FeMo2Se4 [P-1] | r2SCAN shifted to the HSE06 gap | refractive index at 589 nm (nearly perpendicular to the ab plane): 3.80 | refractive index at 589 nm (at 14° from a): 4.64 | refractive index at 589 nm (at 18° from b): 4.81
trigonal MgSbAsO6 [P-31c, #163] | r2SCAN shifted to the HSE06 gap | refractive index at 589 nm (across c): 1.90 | refractive index at 589 nm (along c): 1.81
rhombohedral Ba3FeO4 [R-3c, #167] | r2SCAN+U shifted to the HSE06 gap | refractive index at 589 nm (across c): 2.04 | refractive index at 589 nm (along c): 2.11
Bi3O2(AsO4)2 [P-1] | r2SCAN shifted to the HSE06 gap | refractive index at 589 nm (at 17° from b): 1.74 | refractive index at 589 nm (at 43° from c): 1.93 | refractive index at 589 nm (at 30° from a): 2.22
trigonal germanium monosulfide [P3m1, #156] | r2SCAN+rVV10 shifted to the HSE06 gap | refractive index at 589 nm (across c): 3.13 | refractive index at 589 nm (along c): 2.87 [measured: GeS (Pnma): refractive index = 3.48 (at 589 nm), refractive index = 3.5 (single crystal, 298 K, zero-frequency limit, electronic part only)]
orthorhombic Ba3SrPtBi2 [Immm, #71] | r2SCAN+rVV10 shifted to the HSE06 gap | refractive index at 589 nm (along a): 4.11 | refractive index at 589 nm (along b): 3.95 | refractive index at 589 nm (along c): 2.87
C13H12F3N5 [P-1] | r2SCAN+rVV10 shifted to the HSE06 gap | refractive index at 589 nm (at 40° from b): 1.50 | refractive index at 589 nm (at 33° from a): 1.81 | refractive index at 589 nm (at 51° from b): 2.21
rhombohedral KAg2BiCl6 [R3, #146] | r2SCAN shifted to the HSE06 gap + SOC | refractive index at 589 nm (across c): 2.04 | refractive index at 589 nm (along c): 2.00
orthorhombic ScNbIr2Sb2 [Pmn2_1, #31] | r2SCAN shifted to the HSE06 gap | refractive index at 589 nm (along a): 4.75 | refractive index at 589 nm (along b): 4.74 | refractive index at 589 nm (along c): 4.74
orthorhombic LiVO(PO4)·2H2O [Cmce, #64] | r2SCAN+U shifted to the HSE06 gap | refractive index at 589 nm (along a): 1.65 | refractive index at 589 nm (along b): 1.63 | refractive index at 589 nm (along c): 1.78
monoclinic Fe(SO4)2 [C2/m, #12] | r2SCAN+U+rVV10 shifted to the HSE06 gap | refractive index at 589 nm (along b): 1.80 | refractive index at 589 nm (at 37° from c): 2.15 | refractive index at 589 nm (at 30° from a): 3.54
tetragonal Li2PbGeSe4 [I-42m, #121] | r2SCAN shifted to the HSE06 gap | refractive index at 589 nm (across c): 3.17 | refractive index at 589 nm (along c): 3.13
Li2(NH3BH3)(BH4)2 [Pnma] | r2SCAN shifted to the HSE06 gap | refractive index at 589 nm (along a): 1.59 | refractive index at 589 nm (along b): 1.59 | refractive index at 589 nm (along c): 1.58
monoclinic NaPb2NpO6 [P2_1/c, #14] | r2SCAN shifted to the HSE06 gap | refractive index at 589 nm (nearly perpendicular to the ab plane): 2.31 | refractive index at 589 nm (along b): 2.35 | refractive index at 589 nm (at 7° from a): 2.46
monoclinic Cs3Sr2NpO6 [C2/m, #12] | r2SCAN shifted to the HSE06 gap | refractive index at 589 nm (at 16° from c): 1.86 | refractive index at 589 nm (at 33° from a): 1.89 | refractive index at 589 nm (along b): 1.90
Li2ZrF6 [C2/c] | r2SCAN shifted to the HSE06 gap | refractive index at 589 nm (at 47° from a): 1.53 | refractive index at 589 nm (along b): 1.54 | refractive index at 589 nm (at 23° from c): 1.57